Calculations on RbGeO in I4/mmm with r²SCAN yield a formation energy of -0.92 eV per atom.
With sX-LDA, we obtain for MgGeZnSe₃ in P3m1 a calculated band gap of 0.38 eV.
Calculations on Hf₃Co₈Ga in R3m with r²SCAN yield a plasma frequency of 2.37 eV, a rms Fermi velocity of 1.78 ×10⁵ m/s, a resistivity times mean free path of 19.2 ×10⁻¹⁶ Ω m², a lowest plasma frequency of 2.34 eV, a highest plasma frequency of 2.42 eV and a resistivity times mean free path along best axis of 18.9 ×10⁻¹⁶ Ω m².
Calculations on the (110) face of Sc₄Zr₃Pt₈ in Pm3̄m with r²SCAN yield a surface energy of 1.23 J/m².
With r2SCAN+rVV10, we obtain for amorphous Zr50Nb35Ti15 oxide (remark: a learned potential made the glass) a mean Born charge (Nb) of 6.03 e, a mean Born charge (O) of -2.57 e, a mean Born charge (Ti) of 4.89 e and a mean Born charge (Zr) of 5.49 e.
Calculations on the cubic CdTe(110)/cubic ZrO₂(110) heterojunction with r2SCAN+rVV10 with HSE06 band edges yield a valence offset (film less substrate) of 2.59 eV and a conduction offset (film less substrate) of -1.11 eV.
Calculations on GePb2 in P3m1 with PBEsol yield a lowest optical phonon at the zone centre (negative if imaginary) of 12.93 cm⁻¹.
Calculations on the (100) face of CuGaAl in P4/nmm (16.3 Å thick film) with r²SCAN yield a surface energy of 1.25 J/m².